Calculated properties

Compound	Space group	Theory	Result
Cs₄K₂CuSi₂O₈	#136	DFT-r2SCAN	50 K vibrational entropy 82 J/(mol K); 100 K vibrational entropy 197 J/(mol K); 200 K vibrational entropy 372 J/(mol K); 298 K vibrational entropy 500 J/(mol K); 600 K vibrational entropy 758 J/(mol K); 1000 K vibrational entropy 964 J/(mol K)
La₂Ni₃RhAs₄	#115	DFT-r2SCAN	cohesive energy per atom 4.82 eV atom⁻¹; N(E_F) 0.40 per eV per atom; γ_bare 9.3 mJ/(mol K²); crystallographic density D_x 8.15 g/cc
ZrTi6Mo2	P-3m1	DFT-r2SCAN	E_hull 80 meV/atom; cohesive energy per atom 4.98 eV atom⁻¹; N(E_F) 1.11 per eV per atom; γ_bare 23.58 mJ/(mol K²); crystallographic density D_x 6.06 g/cc
Ti₅Nb₂Pt	#139	DFT-r2SCAN	E_hull 84 meV/atom; cohesive energy per atom 5.51 eV atom⁻¹; N(E_F) 1.26 per eV per atom; γ_bare 23.68 mJ/(mol K²); crystallographic density D_x 7.74 g/cc; formation energy per atom including spin-orbit coupling -0.265 eV atom⁻¹